Calculated properties

We ran r2SCAN+rVV10 on a (001) slab of chalcopyrite copper indium telluride (top layer a half layer of Te, then CuIn, from the bulk band edges) and found that its surface ionization energy is 4.44 eV.

When a (110) slab of CuLa3 [P4/mmm, tetragonal] (7.7 Å thick) is calculated with HSE, the work function is 2.72 eV.